First-principles data

## tetragonal Ta5Rh (P4/mmm, #123)
HSE06 results
unit cell volume (6 atoms): 103.4 Å³

## cubic NbN (Fm-3m, #225)
MACE-MPA-0 (machine-learned potential) results
unit cell volume (Z = 4): 88.15 Å³